| Compound | Symmetry | System | Theory | a-axis lattice thermal conductivity of a single 100 nm grain [W/mK] | Phonon thermal conductivity in the b direction inside one 100 nm grain [W/mK] | Phonon thermal conductivity in the c direction inside one 100 nm grain [W/mK] |
|---|---|---|---|---|---|---|
| Cu2HgGeTe2Se2 | C2 | at 300 K | r2SCAN+rVV10 | 1.0 | 1.2 | 1.2 |